| Compound | Space group | System | Method | Result |
|---|---|---|---|---|
| Mg$_{14}$ZnBi | P$\bar{6}$m2 | - | DFT-r2SCAN | cell volume per atom 22.3 Å^3/atom |
| Am$_{2}$MoN$_{4}$ | Fddd | - | DFT-r2SCAN | formation energy from the elements -1.04 eV per atom |
| 2H-CuGaO2 | P63/mmc | neutral Ga vacancy, Ga-rich | DFT-r2SCAN | formation energy of the unrelaxed defect 7.80 eV |
| Y$_{3}$Ta$_{2}$N$_{6}$ | I4/mmm | - | DFT-r2SCAN | dω/dP of the highest-frequency phonon 3.9 cm-1/GPa; Grueneisen coefficient of the highest-lying vibrational mode 0.89; min. Grüneisen γ (modes ≥ 50 cm-1) 0.18; bulk modulus of elasticity 189 GPa |